First-principles data

formula & space group & theory & real dielectric function ε$_1$(633 nm) & imaginary part of the dielectric function at 633 nm \\
\hline
Ba$_2$AgAu$_4$Ge$_3$ & P$\bar{4}$m2 & r²SCAN & 0.58 & 21 \\
Li$_3$Pb & Fm$\bar{3}$m & r²SCAN & -1.9 & 1.2 \\
Mg$_2$SbN & R$\bar{3}$m & r²SCAN & -0.27 & 10 \\
BaCaN & R3m & r2SCAN+rVV10 & 7.4 & 2.1 \\
NiCu & P-6m2 & r²SCAN & -11 & 22 \\
LaAl8 & I4/mmm & r²SCAN & -29 & 31 \\
Zr$_5$Re$_{24}$ & I$\bar{4}$3m & r²SCAN & 10 & 41 \\
Ca$_2$Ni$_4$SnSb$_3$ & P$\bar{4}$m2 & r²SCAN & -2.5 & 9.4 \\
Zr$_3$Al & Pm$\bar{3}$n & r²SCAN & -8.2 & 25 \\
LaPt$_2$Zn$_3$ & C2/m & r²SCAN & -9.9 & 17 \\
YAuGa & Imm2 & r²SCAN & -1.1 & 15 \\
ScPtIn & Pnma & r²SCAN & 0.14 & 18 \\
Sc$_2$Ir$_3$PtSi$_4$ & P$\bar{4}$m2 & r²SCAN & -4.0 & 14 \\
Ca2Ge2Sb & P4/mbm & r2SCAN+rVV10 & -6.9 & 27 \\
Ca$_2$Pt$_4$Al$_3$ & Cmce & r²SCAN & -7.8 & 14 \\
Ta2Zn3Al & P63/mmc & r²SCAN & 5.7 & 20 \\
Mg$_3$In$_4$Sn & C2/m & r²SCAN & -38 & 22 \\
NdOs2Si2 & I4/mmm & r²SCAN & 2.4 & 10 \\
Sc4PdCu2Al & R-3m & r²SCAN & -1.4 & 12 \\
Mg2ZrPt5 & I4/mmm & r²SCAN & 15 & 27 \\
TiPd5Cu4 & P4/mmm & r²SCAN & -9.9 & 25 \\
Ti$_3$VN$_4$ & Pm$\bar{3}$m & r²SCAN & -11 & 13 \\
LaNi5Zn7 & Imm2 & r²SCAN & -6.2 & 20 \\
HfRhGa$_4$ & Cmcm & r²SCAN & 2.8 & 29 \\